inverse Heusler Mn2CoSi (space group F-43m) / r2SCAN+DMFT at 600 K with a fixed double counting / proportion of states on the magnetic ions at the poorer edge of the DMFT band gap, defined as 0 if the gap is absent or set by a broad band: 0.00 %
ZrNbMn₃Al (space group P3̄m1), double counting: fixed, bands: r2scan, kelvin: 600 / r2SCAN+DMFT at 600 K with a fixed double counting / proportion of states on the magnetic ions at the poorer edge of the DMFT band gap, defined as 0 if the gap is absent or set by a broad band: 0.00 %
TiCr₂Ga (space group Fm3̄m), double counting: fixed, bands: pbesol, kelvin: 600 / PBEsol+DMFT at 600 K with a fixed double counting / proportion of states on the magnetic ions at the poorer edge of the DMFT band gap, defined as 0 if the gap is absent or set by a broad band: 0.00 %
BaCo2Ge2 (space group I4/mmm), double counting: fixed, kelvin: 600 / r2SCAN+DMFT at 600 K with a fixed double counting / proportion of states on the magnetic ions at the poorer edge of the DMFT band gap, defined as 0 if the gap is absent or set by a broad band: 0.00 %